Simulation summary

[r2SCAN] tetragonal Ag2GaBO4 (space group I-4): total spin moment = 0.00 μB/formula unit